DFT results

triclinic CsYGe2Cl8 (P-1, #2) was studied in r2SCAN+rVV10 shifted to the HSE06 gap, where its index of refraction at 589 nm along a principal axis tilted 35° from a equals 1.83, its n at 589 nm along the indicatrix axis 18° from the crystallographic c axis equals 1.88 and its refractive index at 589 nm in a direction 39° from the b axis equals 1.94.